Simulation summary

HISS predicts that Mg6HgSe3Te4 [R3m] has a cell volume V (hexagonal axes) of 1281 Å³ and a number of formula units Z of 3.
r2SCAN+rVV10 gives KLiBa2Th4N3F13 [Cmmm] a cell volume of 1436 Å³, a number of formula units Z of 4 and a volume per atom of 14.96 Å³.
r²SCAN predicts that BaIrAsF [P4/nmm] has a volume of the unit cell of 162.7 Å³ and a number of formula units Z of 2.
r2SCAN+rVV10 gives NiCu5 [P2/m] a cell volume V of 66.52 Å³ and a number of atoms in the cell of 6.
r2SCAN+rVV10 gives Hg3AsBr3 [P-3m1] a volume of the unit cell of 415.7 Å³ and a number of formula units Z of 2.
PBEsol predicts that Y2CrCo2Al [C2/m] has a volume of the unit cell (Z = 2) of 192.9 Å³.
r2SCAN+rVV10 predicts that As4Se3 [Pnma] has a cell volume (Z = 4) of 793.5 Å³.
HSE06 gives PbGeTeO6 [P312] a unit-cell volume of 123.7 Å³ and a number of atoms in the cell of 9.
PBE+U gives CdCo2Zn7O10 [P3m1] a conventional cell volume of 256.0 Å³, a number of formula units Z of 1 and a volume per atom of 12.80 Å³.
r²SCAN gives Ta6Nb5Sb [Immm] a unit cell volume of 437.8 Å³ and a number of atoms in the cell of 24.
r²SCAN predicts that Rh3Pt [I4/mmm] has a unit-cell volume (Z = 2) of 112.8 Å³.
r²SCAN predicts that L12 Ni3Ge [Pm-3m] has a conventional cell volume of 44.08 Å³ and a number of atoms in the cell of 4.